According to PET-OMat-S+D3(BJ) (machine-learned potential), willemite-II Si$_3$N$_4$ has a volume of the unit cell (Z = 4) of 268.4 Å³.
At the DFT-r2SCAN level, YPd$_4$Sn intermetallic in #12 shows a volume of the unit cell (Z = 2) of 212.2 Å³ and a volume per atom of 17.68 Å³.
At the DFT-r2SCAN level, Ca$_3$SiSe$_5$ in #4 shows a volume of the unit cell of 2031 Å³ and a number of atoms in the cell of 72.
According to r²SCAN+rVV10, HgP$_2$ (mercury phosphide) in #160 has a volume of the unit cell (hexagonal axes) of 204.4 Å³, a number of atoms in the cell of 9 and a volume per atom of 22.71 Å³.
At the CAM-B3LYP+SOC level, HfThI$_8$ (hafnium thorium iodide) in #119 shows a volume of the unit cell (20 atoms) of 810.1 Å³.
According to PET-OMAD-S (machine-learned potential), Pb$_3$Ge$_7$C$_2$ in #8 has a volume of the unit cell (24 atoms) of 538.6 Å³.
According to DFT-PBEsol, GdAlO$_3$ (gadolinium aluminum oxide) in #167 has a volume of the unit cell (hexagonal axes) of 306.9 Å³ and a number of atoms in the cell of 30.
According to DFT-r2SCAN, CoIr$_2$Zn intermetallic in #225 has a volume of the unit cell (Z = 4) of 214.2 Å³ and a volume per atom of 13.39 Å³.
At the DFT-r2SCAN level, Ti$_2$Ir$_3$Pt$_3$B$_2$ (titanium iridium platinum boride) in #99 shows a volume of the unit cell of 144.7 Å³, a number of formula units Z of 1 and a volume per atom of 14.47 Å³.
According to DFT (LDA), Au$_2$AgSn intermetallic in #187 has a volume of the unit cell (Z = 1) of 82.27 Å³ and a volume per atom of 20.57 Å³.
At the SevenNet-0 (machine-learned potential) level, LaYSc2O6 in Pmn21 shows a volume of the unit cell (20 atoms) of 261.8 Å³ and a volume per atom of 13.09 Å³.
At the r²SCAN+rVV10 level, Ag$_{16}$Cd$_7$MoSi$_8$Te$_8$Se$_{24}$ in #8 shows a volume of the unit cell (Z = 2) of 3370 Å³.